Calculated properties

Q: What does PBEsol, quasi-harmonic to first order give for CaN4Ti3 [R-3m]?
A: The mean linear thermal expansion at 300 K by PBEsol is 8.7 10⁻⁶/K, the mean linear thermal expansion from 300 to 1000 K by PBEsol is 10.4 10⁻⁶/K and the mean Grüneisen parameter at 300 K by PBEsol is 1.98.

Task: estimate the DFT-r2SCAN result for BaZnO2 [Pnma].
Answer: net magnetic moment 0.0 μB/atom

Task: estimate the DFT-PBE result for Al2I7Rb [Fdd2].
Answer: density 1.90 g/cm³, energy above competing phases 4 meV/atom and cohesive energy 2.56 eV/atom

Task: estimate the DFT-PBEsol result for CdI2-type PdTe2 (under 2 GPa).
Answer: change in volume -2.704 %

Task: estimate the PBEsol+DMFT at 600 K with a fixed double counting result for inverse Heusler CoFe2Ga (double counting: fixed, kelvin: 600).
Answer: magnetic ions' share of the states at the poorer edge of the gap by DMFT, taken as 0 if there is no gap or a wide band sets it 0.0 %

Q: What does r2SCAN+rVV10 give for BiI2Sn [R-3m]?
A: The formation energy is -0.4 eV/atom.

Task: estimate the DFT-r2SCAN result for ThSbAs [I4/mmm].
Answer: resistivity at 300 K of a square wire 8 nm wide in r2SCAN 39.4 μΩ cm

Task: estimate the DFT-r2SCAN result for FeN2 [Pnnm].
Answer: Young's modulus 366 GPa